Calculated properties

Q: What does r²SCAN+rVV10 give for terbium cadmium telluride (Tb2CdTe4) (Fd-3m, #227)?
A: The unit cell volume (Z = 8) is 1973 Å³.

Q: What does r²SCAN+rVV10 give for HfWSe4 (P2/m)?
A: The unit cell volume (Z = 1) is 134.8 Å³ and the volume per atom is 22.47 Å³.

Task: estimate the PET-OMat-S (machine-learned potential) result for Ru3Mo3N4 (P4mm).
Answer: unit cell volume (10 atoms) 110.7 Å³

Q: What does GAM give for Cs2MgZnTl2F8 (Amm2, #38)?
A: The unit cell volume is 538.7 Å³ and the number of atoms in the cell is 28.